* montebrasite (LiAl(PO$_{4}$)(OH)), holes: r²SCAN+SOC Seebeck coefficient at 900 K (doping 1e+18 per cm³) 831 μV/K, Seebeck coefficient at 900 K (doping 1e+19 per cm³) 633 μV/K, Seebeck coefficient at 900 K (doping 1e+20 per cm³) 434 μV/K, Seebeck coefficient at 900 K (doping 1e+21 per cm³) 237 μV/K
* ilmenite-type zinc metasilicate in R-3, rhombohedral, holes: HSE06+SOC Seebeck coefficient at 900 K (doping 1e+18 per cm³) 899 μV/K, Seebeck coefficient at 900 K (doping 1e+19 per cm³) 701 μV/K, Seebeck coefficient at 900 K (doping 1e+20 per cm³) 503 μV/K, Seebeck coefficient at 900 K (doping 1e+21 per cm³) 306 μV/K